crystal  theory  remark  result
hexagonal MoN (11-20) on tetragonal MoO2 (101)  r²SCAN+rVV10  -  work of separation 3.75 J/m²; shortest distance across 2.04 Å
Na (110)/MnP-type NiGe (011)  r²SCAN+rVV10  -  work of separation 1.50 J/m²; work of adhesion (at most twice the metal's surface energy) 0.53 J/m²; contact angle 0 degrees; spacing 1.73 Å
Pm-3m ZrRu(110) on Fm-3m HfN(100), fit 2  r²SCAN+rVV10  -  work of separation 3.22 J/m²; shortest distance across 2.59 Å; contact potential 2.10 eV
Pm-3m LaMg(111) on I-42m Zr3GeO8(101)  r²SCAN+rVV10  this method failed a lab check: work of separation  work of separation 2.06 J/m²